First-principles data

Within r2SCAN, Ge1 Si1 Zr1 (space group I41/amd, #141) is found to have a cell volume V of 420.5 Å³, a number of formula units Z of 8 and a volume per atom of 17.52 Å³.